Crystal; Symmetry; Case; Functional; Remark; Specific surface energy [J/m2]
CsTmZnTe3; #63; (001) facet, terminated by a half layer of CsZnTe, with Te beneath; r2SCAN+rVV10; -; 0.5
Sc2WO6; #136; (211) facet; r2SCAN; -; 1.2
Li3Ba2TaN4; #15; (100) facet, Li-terminated, with Ba beneath; r2SCAN; -; 0.9
AuGaSe2; #121; (101) facet, slab thickness = 5.1 Å; r2SCAN+D3(BJ)-ATM+SOC; doubtful: it includes the strain energy of another functional's geometry; 0.4
ZrIr2Zn; #225; (110) facet, slab thickness = 6.6 Å; PET-OMat-S (machine-learned potential); -; 1.8
PtSbTe; #198; (001) facet, slab thickness = 6.5 Å; rMS-RPBEl; doubtful: it includes the strain energy of another functional's geometry; 0.5
FePd3Pt4; I4/mmm; (114) surface, ending in FePd3Pt4 over FePd3Pt4; r2SCAN; -; 1.7
SrAl2Ge2; #164; (01-11) facet; r2SCAN; -; 0.6
Cs2K3Mg4F13; I4/mmm; (100) surface; r2SCAN+rVV10; -; 0.6
CuScS2; #12; (100) facet; r2SCAN; -; 0.4
monoclinic SrBiO3; -; (010) facet; r2SCAN; -; 0.7
HgSi2O4; F-43m; (110) surface; r2SCAN; -; 1.1